First-principles data

Task: estimate the HSE result for Cr4AlInB4 (C2/m).
Answer: conventional cell volume (20 atoms) 196.3 Å³

Task: estimate the GGA-PBEsol result for BeCd₃S₂Se₂ (P3m1).
Answer: cell volume (Z = 1) 189.0 Å³

Task: estimate the r²SCAN+rVV10 result for Sr3P (Pnma).
Answer: volume of the conventional unit cell (Z = 4) 616.2 Å³

Task: estimate the PET-OMat-S (machine-learned potential) result for Ni₂In₃Bi (Fmm2).
Answer: unit cell volume 475.2 Å³, number of atoms in the cell 24 and volume per atom 19.80 Å³

Q: What does SevenNet-l3i5 (machine-learned potential) give for W?
A: The unit cell volume is 32.43 Å³ and the number of atoms in the cell is 2.

Q: What does r²SCAN+rVV10 give for LiBi (Pnma)?
A: The volume of the unit cell (16 atoms) is 383.4 Å³ and the volume per atom is 23.96 Å³.

Q: What does HISS give for LaAl2Si2 (P-3m1)?
A: The unit cell volume is 107.8 Å³, the number of formula units Z is 1 and the volume per atom is 21.55 Å³.

Q: What does MACE-MPA-0 (a learned potential that was trained on PBE), at its own relaxed structure and not DFT's give for cubic CaZrO₃ (Pm-3m)?
A: The conventional cell volume is 72.00 Å³ and the number of formula units Z is 1.

Task: estimate the r²SCAN result for NaCaLaTe₃ (Imm2).
Answer: volume of the conventional unit cell 407.4 Å³, number of formula units Z 2 and volume per atom 33.95 Å³

Q: What does r²SCAN+rVV10 give for Tl₃RhPa₂Se₆ (C2/m)?
A: The unit cell volume (24 atoms) is 608.4 Å³.

Task: estimate the PBE+D3(BJ) result for hexagonal GaTe (P6₃/mmc).
Answer: unit cell volume (Z = 4) 240.3 Å³

Task: estimate the rVV10 result for TaSi₃C₂Ge₂ (P3m1).
Answer: unit cell volume 125.6 Å³, number of formula units Z 1 and volume per atom 15.70 Å³